ZrTiSi (space group Fmmm), partner: Zn(0001)
functional: r2SCAN+rVV10
work of adhesion to Zn(0001) by r2SCAN+rVV10: 3.23 J/m²
wetting ratio with Zn(0001) by r2SCAN+rVV10: 2.72

Mn4FeGa3 (space group P-31m)
functional: r2SCAN+rVV10
work of adhesion to Zn(0001) by r2SCAN+rVV10: 2.24 J/m²